r2SCAN+rVV10 run on NaCuTe (sodium copper telluride) (space group P4/nmm) finished: conventional cell volume = 132.4 Å³, number of atoms in the cell = 6
GGA-PBE run on hcp technetium finished: conventional cell volume (2 atoms) = 28.89 Å³, volume per atom = 14.45 Å³
GGA-PBE run on demicheleite-(I) (bismuth thioiodide) (remark: it relaxed far from the starting structure) finished: conventional cell volume = 421.4 Å³, number of formula units Z = 4
r²SCAN run on YTaRu2 intermetallic (space group P4/mmm) finished: conventional cell volume = 70.28 Å³, number of atoms in the cell = 4
rev-vdW-DF2 run on 1T-hafnium(IV) sulfide finished: conventional cell volume (Z = 1) = 64.38 Å³
PET-OMat-S (machine-learned potential) run on PdCrO2 (palladium chromium oxide) (space group C2/m) finished: conventional cell volume = 94.83 Å³, number of formula units Z = 2
r²SCAN run on cubic dimagnesium stannide finished: conventional cell volume (12 atoms) = 310.0 Å³
GGA-PBE run on Co3 Ge1 Hf2 Si3 (space group Amm2) finished: conventional cell volume (Z = 2) = 255.2 Å³
HSE06+D3 run on Hf2 Pt4 S16 Ti1 Zr1 (space group C2/m) finished: conventional cell volume = 984.8 Å³, number of formula units Z = 2, volume per atom = 20.52 Å³
r2SCAN+rVV10 run on InSe (indium(II) selenide) (space group C2/m) finished: conventional cell volume (Z = 12) = 699.8 Å³
r²SCAN run on Cs3GdV2O8 (space group P-3m1) finished: conventional cell volume (Z = 1) = 271.7 Å³
r²SCAN run on K2O3(ClO4) (space group Pmn21) finished: conventional cell volume = 349.6 Å³, number of formula units Z = 2, volume per atom = 17.48 Å³
r²SCAN run on I1 Na1 O4 (space group I41/a) finished: conventional cell volume = 334.5 Å³, number of atoms in the cell = 24
r²SCAN run on GdReN3 (space group P63/mmc) finished: conventional cell volume = 131.3 Å³, number of formula units Z = 2
GGA-PBEsol run on C1 Ge3 (space group P3m1) finished: conventional cell volume = 136.5 Å³, number of atoms in the cell = 8, volume per atom = 17.06 Å³
r2SCAN+rVV10 run on Pd3CuIn4 intermetallic (space group Im-3m) finished: conventional cell volume (16 atoms) = 272.3 Å³
GGA-PBEsol run on IrPdGe (iridium palladium germanide) (space group P4/nmm) finished: conventional cell volume = 92.43 Å³, number of atoms in the cell = 6
r2SCAN+rVV10 run on As2 Ge1 O5 (space group Pnma) finished: conventional cell volume (32 atoms) = 399.4 Å³
rev-vdW-DF2 run on S4 Se6 Ti5 (space group C2/m) finished: conventional cell volume = 612.9 Å³, number of formula units Z = 2
vdW-DF2 run on Fe7C3 (space group Pnma) finished: conventional cell volume (40 atoms) = 390.4 Å³, volume per atom = 9.760 Å³
r²SCAN run on C1 Mg1 N2 W2 (space group P63/mmc) finished: conventional cell volume (Z = 2) = 119.2 Å³
r2SCAN+rVV10 run on CsTlO2 (space group R-3m) finished: conventional cell volume (hexagonal axes) = 215.9 Å³, number of formula units Z = 3, volume per atom = 17.99 Å³
r²SCAN run on HfOs2 intermetallic (space group P63/mmc) finished: conventional cell volume (Z = 4) = 198.1 Å³
GGA-PBEsol run on Na2TlInCl4 (sodium thallium indium chloride) (space group Imma) finished: conventional cell volume = 849.0 Å³, number of atoms in the cell = 32, volume per atom = 26.53 Å³
GGA-PBE run on MgIrPdAl (space group F-43m) finished: conventional cell volume = 234.6 Å³, number of atoms in the cell = 16
GGA-PBEsol run on ordered Hf0.5Zr0.5O2 (space group P-4m2) finished: conventional cell volume (6 atoms) = 65.66 Å³, volume per atom = 10.94 Å³
PBE0 run on Cu2NiSiO4 (space group P2/m) finished: conventional cell volume = 80.54 Å³, number of formula units Z = 1
HSE run on TiVC (titanium vanadium carbide) (space group P21/m) finished: conventional cell volume = 69.71 Å³, number of atoms in the cell = 6
LDA run on Al2 Ga2 N3 Sb1 (space group Cm) finished: conventional cell volume = 260.8 Å³, number of formula units Z = 2, volume per atom = 16.30 Å³
MACE-MPA-0 (machine-learned potential) run on Ba2ZrNbO6 (barium zirconium niobium oxide) (space group Fm-3m) finished: conventional cell volume = 594.5 Å³, number of formula units Z = 4
GGA-PBEsol run on B2 AuZn (space group Pm-3m) finished: conventional cell volume (Z = 1) = 30.66 Å³, volume per atom = 15.33 Å³
r²SCAN run on Au1 Ge1 Te1 (space group Pca21) finished: conventional cell volume = 282.7 Å³, number of atoms in the cell = 12